Computed values

We ran r²SCAN with HSE06 band edges on a largely disordered Ni₃Zr/a-HfO₂ gate stack, with 2 O/nm² at the interface (remark: a learned potential made the glass; doubtful) and found that its p-type Schottky barrier height is 4.008 eV.

When Mg₂CrTaO₆ in P2₁/m is calculated with r²SCAN+U, the number of electrons in occupied 3d states per Cr atom is 4.1, the centre of gravity of the occupied Cr 3d states with respect to the top of the valence band is -2.23 eV, the number of electrons in occupied 5d states per Ta atom is 2.4, the centre of gravity of the occupied Ta 5d states with respect to the top of the valence band is -5.31 eV, the number of electrons in occupied 2p states per O atom is 5.1 and the centre of gravity of the occupied O 2p states with respect to the top of the valence band is -3.58 eV.

When Ac₂AgO₄ in I4/mmm is calculated with r2SCAN meta-GGA, the interband ε_2 at 3 eV is 0.23 and the interband ε_2 at 5 eV is 1.7.

When Sc₂Pt in Pnma is calculated with PBEsol + SOC, the ρ (I ∥ a) at 300 K is 250 micro-ohm cm, the b-axis resistivity at 300 K is 120 micro-ohm cm and the resistivity parallel to c at 300 K is 160 micro-ohm cm.

We ran r²SCAN+rVV10 on C₈H₄Cu₃N₇ in C2/c and found that its bulk elastic modulus is 54 GPa.

When La6Cu2Ag in Immm is calculated with r2SCAN meta-GGA, the average La Bader charge is 0.74 e, the average Cu Bader charge is -1.36 e and the average Ag Bader charge is -1.75 e.

When P-6m2 NbN(10-10) on P4/nmm LaOBr(001) is calculated with r²SCAN+rVV10 (remark: this method failed a lab check: work of separation), the work of separation W_sep is 0.34 J m-2.

We ran HISS on Ag₂InBS₄ in I4̄ and found that its calculated minimum vertical band gap is 2.931 eV.